[rev-vdW-DF2] BaMnO3 [P63mc]: m_spin(Mn) = 2.16 μB; vs experimental value: BaMnO3 (hexagonal, P63/mmc): ordered moment 3 μB (for Mn, 1.8 K)
[HSE06] rhombohedral HgZn4SSe4 [No. 160], +0.5% equibiaxial strain in (10-10): lowest Γ-point phonon frequency excluding acoustic modes (imaginary reported as negative) = 26.16 1/cm
[HSE06] monoclinic ZnNbF6 [No. 12]: maximum absolute local magnetic moment on Nb (atomic-sphere integration) = 0.50 μB
[r2SCAN+rVV10] triclinic C8H7N3O3S [No. 2]: E above hull = 276 meV/atom, E_coh = 4.95 eV/atom, mass density = 1.73 g/cm3
[r2SCAN] tetragonal Mn4CoBi2 [No. 140]: net magnetic moment μ = 2.33 μB per atom
[r2SCAN shifted to the HSE06 gap] tetragonal LaYS2F2 [No. 99]: calculated absorption edge offset above Eg = 0.51 eV, absorption threshold for vertical transitions at α = 10 μm⁻¹ = 4.39 eV, 589 nm absorption coefficient due to k-conserving transitions = 0.00 per μm, ideal PCE at 0.5 μm absorber thickness (direct transitions only) = 7.7 %
[PET-OMat-S (machine-learned potential)] rhombohedral Cu3Sn2S2 [No. 166]: ΔHf = -0.09 eV/atom
[r2SCAN+rVV10] monoclinic Na3Bi2SbTe6 [No. 12]: average Bader volume of Na = 10.3 Å³, average Bader volume of Bi = 26.2 Å³, average Bader volume of Sb = 25.0 Å³, average Bader volume of Te = 45.7 Å³
[r2SCAN+rVV10] CsCeAuS3 [P21/m]: average Bader volume of Cs = 37.2 Å³, average Bader volume of Au = 22.4 Å³, average Bader volume of Ce = 18.4 Å³, average Bader volume of S = 30.5 Å³
[r2SCAN + SOC] tetragonal LaVO4 [I41/amd], electrons: peak relaxation-time-normalized power factor at 300 K = 4.5 ×10¹⁰ W/(m K² s), peak relaxation-time-normalized power factor at 600 K = 12 ×10¹⁰ W/(m K² s), peak relaxation-time-normalized power factor at 900 K = 19 ×10¹⁰ W/(m K² s)
[r2SCAN] orthorhombic AgIn3Sn2 [No. 65]: width of the hyperbolic region = 0.00 eV, interband ε2 averaged over 800–2500 nm = 79
[PBEsol] tetragonal ordered In0.75Al0.25Sb [No. 121] (remark: doubtful: differences from other cells or methods may come from unequal k-meshes, smearings or other settings): average linear CTE at 300 K = 4.228 ppm/°C, heat-capacity-weighted average of the mode Grüneisen parameters at 300 K = 0.482
[SevenNet-l3i5+D3(BJ) (machine-learned potential)] tetragonal MgGeAs2 [No. 122], +2.4% equibiaxial strain in (100): atomic volume = 25.0 A^3/atom
[r2SCAN] trigonal Eu2CdZnGe2 [No. 156]: atomic volume = 23.6 A^3/atom
[r2SCAN] cubic ordered Mg0.75Hg0.25Se [No. 221]: density of states within about 0.4 eV of the Fermi energy = 0.102 states/eV per atom, maximum phonon frequency at Γ (simulation cell) = 189.2 1/cm, energy of mixing ΔE_mix (reference states: MgSe and HgSe, both in space group Fm-3m) = 32.61 meV/atom
[r2SCAN] L12 CrPt3: average vibrational frequency of the chromium atoms = 200 1/cm, average vibrational frequency of the platinum atoms = 120 1/cm